First-principles data

Q: What does PBEsol+DMFT give for Y2CoRu3P4 [#21] (-1% (001) biaxial strain)?
A: The electronic heat capacity coefficient γ is 20.42 mJ/(mol K²).

Q: What does r²SCAN give for GdZnAlGe2 [#156]?
A: The energy above hull is 0.0 meV/atom, the cohesive energy is 3.87 eV/atom, the states at Fermi level is 0.12 per eV per atom, the unenhanced Sommerfeld coefficient is 1.45 mJ/(mol K²) and the density is 6.33 g/cm³.

Q: What does PBEsol+DMFT give for the Co2Ni2Cu3(0001) surface [#166] (14.3 Å thick)?
A: The electronic heat capacity coefficient γ is 149.31 mJ/(mol K²).

Task: estimate the r²SCAN result for ScHfCuGa [#216].
Answer: energy above hull 90 meV/atom, cohesive energy 4.65 eV/atom, states at Fermi level 0.51 per eV per atom, unenhanced Sommerfeld coefficient 4.76 mJ/(mol K²), density 8.42 g/cm³ and formation energy with spin-orbit coupling -0.363 eV/atom

Task: estimate the r²SCAN result for VMnAs [#129].
Answer: isochoric heat capacity (50 K) 15.0 J/(mol K), isochoric heat capacity (100 K) 41.1 J/(mol K), isochoric heat capacity (200 K) 62.7 J/(mol K), isochoric heat capacity (298 K) 68.7 J/(mol K), isochoric heat capacity (600 K) 73.2 J/(mol K) and isochoric heat capacity (1000 K) 74.4 J/(mol K)

Q: What does r²SCAN give for Ba2Co2P2N [#12]?
A: The energy above hull is 109 meV/atom, the cohesive energy is 4.37 eV/atom, the states at Fermi level is 0.20 per eV per atom, the unenhanced Sommerfeld coefficient is 3.22 mJ/(mol K²) and the density is 5.73 g/cm³.

Q: What does r²SCAN give for ordered Sr0.5Ca0.5Mg2 [#216]?
A: The energy above hull is 7 meV/atom, the cohesive energy is 1.90 eV/atom, the states at Fermi level is 0.71 per eV per atom, the unenhanced Sommerfeld coefficient is 5.01 mJ/(mol K²) and the density is 2.08 g/cm³.

Q: What does PET-MAD, harmonic, on a structure that the potential relaxed and DFT didn't give for Ta2RuAu [#129]?
A: The ratio of the lowest phonon gap's upper edge to its lower (1 if there is no gap) by a learned potential is 1, the zero-point energy by a learned potential is 22.8 meV per atom and the vibrational entropy at 298 K by a learned potential is 165.2 J/(mol K).

Q: What does r²SCAN give for Nb2MnCo3 [P63/mmc]?
A: The energy above hull is 119 meV/atom, the cohesive energy is 5.12 eV/atom, the states at Fermi level is 1.21 per eV per atom, the unenhanced Sommerfeld coefficient is 17.10 mJ/(mol K²) and the density is 8.75 g/cm³.

Task: estimate the r²SCAN result for LaPdCu [P-6m2].
Answer: energy above hull 23 meV/atom, cohesive energy 4.53 eV/atom, states at Fermi level 0.60 per eV per atom, unenhanced Sommerfeld coefficient 4.23 mJ/(mol K²) and density 7.91 g/cm³

Task: estimate the r2SCAN+rVV10 result for Sr3SnBi4 [Pmn21].
Answer: energy above hull 103 meV/atom, cohesive energy 3.12 eV/atom, states at Fermi level 0.53 per eV per atom, unenhanced Sommerfeld coefficient 9.92 mJ/(mol K²), density 7.56 g/cm³ and formation energy with spin-orbit coupling -0.700 eV/atom

Q: What does r²SCAN give for Hf2MoFe3 [#166]?
A: The energy above hull is 87 meV/atom, the cohesive energy is 5.54 eV/atom, the states at Fermi level is 0.67 per eV per atom, the unenhanced Sommerfeld coefficient is 9.54 mJ/(mol K²), the density is 11.21 g/cm³ and the formation energy with spin-orbit coupling is -0.150 eV/atom.

Q: What does r2SCAN+rVV10 give for CuMn5Te8 [#216]?
A: The energy above hull is 27 meV/atom, the cohesive energy is 3.37 eV/atom, the states at Fermi level is 0.36 per eV per atom, the unenhanced Sommerfeld coefficient is 11.8 mJ/(mol K²), the density is 6.06 g/cm³ and the formation energy with spin-orbit coupling is -0.407 eV/atom.

Q: What does r²SCAN give for LaCo [P63/mmc]?
A: The energy above hull is 0.0 meV/atom, the cohesive energy is 4.40 eV/atom, the states at Fermi level is 0.49 per eV per atom, the unenhanced Sommerfeld coefficient is 2.32 mJ/(mol K²) and the density is 7.02 g/cm³.

Q: What does PBEsol+DMFT give for Ni3InSnS2 [#166] (+1.5% biaxial strain in (0001), no Poisson relaxation)?
A: The electronic heat capacity coefficient γ is 7.938 mJ/(mol K²).

Task: estimate the harmonic phonons in HSE06 (as a correction to r2SCAN's) result for cation-ordered orthorhombic ZnTiN2.
Answer: vibrational entropy at 298 K by HSE06 70.8 J/(mol K), harmonic heat capacity at 298 K by HSE06 72.8 J/(mol K), ratio of the lowest phonon gap's upper edge to its lower (1 if there is no gap) by HSE06 1.14, highest phonon at Γ without the LO shift by HSE06 797 cm⁻¹, most imaginary phonon (negative, or 0 if there is none) by HSE06 0 cm⁻¹ and lowest optical phonon at Γ (negative if imaginary) by HSE06 127 cm⁻¹

Task: estimate the r²SCAN result for YHf2Ir3 [P4/mmm].
Answer: energy above hull 16 meV/atom, cohesive energy 7.34 eV/atom, states at Fermi level 0.68 per eV per atom, unenhanced Sommerfeld coefficient 9.60 mJ/(mol K²), density 15.43 g/cm³ and formation energy with spin-orbit coupling -0.969 eV/atom

Task: estimate the r²SCAN result for Ni3RhS6 [#146].
Answer: energy above hull 76 meV/atom, cohesive energy 4.15 eV/atom, states at Fermi level 0.24 per eV per atom, unenhanced Sommerfeld coefficient 5.8 mJ/(mol K²) and density 5.08 g/cm³

Q: What does PBEsol+DMFT give for La2Ni17 [R-3m]?
A: The electronic heat capacity coefficient γ is 206.5 mJ/(mol K²).

Q: What does PBEsol+DMFT give for TiNi3Si2 [#187]?
A: The electronic heat capacity coefficient γ is 19.194 mJ/(mol K²).

Task: estimate the r²SCAN result for Mg8Ag2Sn [#44].
Answer: energy above hull 65 meV/atom, cohesive energy 2.16 eV/atom, states at Fermi level 0.31 per eV per atom, unenhanced Sommerfeld coefficient 8.0 mJ/(mol K²), density 3.77 g/cm³ and formation energy with spin-orbit coupling -0.101 eV/atom

Q: What does r²SCAN give for Pd5Au6Zn [#65]?
A: The energy above hull is 29 meV/atom, the cohesive energy is 3.72 eV/atom, the states at Fermi level is 0.37 per eV per atom, the unenhanced Sommerfeld coefficient is 10.6 mJ/(mol K²), the density is 15.34 g/cm³ and the formation energy with spin-orbit coupling is -0.185 eV/atom.

Task: estimate the r²SCAN result for NbZnAl [#74].
Answer: energy above hull 0.0 meV/atom, cohesive energy 4.24 eV/atom, states at Fermi level 0.12 per eV per atom, unenhanced Sommerfeld coefficient 0.81 mJ/(mol K²) and density 6.76 g/cm³

Task: estimate the r²SCAN result for Sc2Zr4In3 [#12].
Answer: energy above hull 83 meV/atom, cohesive energy 4.54 eV/atom, states at Fermi level 0.70 per eV per atom, unenhanced Sommerfeld coefficient 14.85 mJ/(mol K²) and density 6.49 g/cm³